Computed values

| formula | symmetry | system | theory | result |
|---|---|---|---|---|
| TiPd<sub>6</sub>Te | P4/mmm, no. 123 | - | r²SCAN | E<sub>hull</sub> 60 meV/atom; E<sub>coh</sub> per atom 4.37 eV atom⁻¹; DOS at the Fermi level 0.59 per eV per atom; bare Sommerfeld coefficient 11.20 mJ/(mol K²); ρ<sub>calc</sub> 10.69 g/cm³; DFT+SOC formation energy -0.419 eV atom⁻¹ |
| CsMnCl3·2H2O | Pcca | - | r²SCAN+U | phonon entropy S<sub>ph</sub>(50 K) 45 J/(mol K); phonon entropy S<sub>ph</sub>(100 K) 110 J/(mol K); phonon entropy S<sub>ph</sub>(200 K) 211 J/(mol K); phonon entropy S<sub>ph</sub>(298 K) 284 J/(mol K); phonon entropy S<sub>ph</sub>(600 K) 428 J/(mol K); phonon entropy S<sub>ph</sub>(1000 K) 544 J/(mol K) |
| YFeI | P-3m1, no. 164 | - | PBEsol+DMFT | linear specific heat coefficient γ 14.994 mJ/(mol K²) |
| (1 0 1) Hf<sub>2</sub>MnB<sub>2</sub> surface | P4/mbm, no. 127 | 4.4 Å film | PBEsol+DMFT | linear specific heat coefficient γ 11.650 mJ/(mol K²) |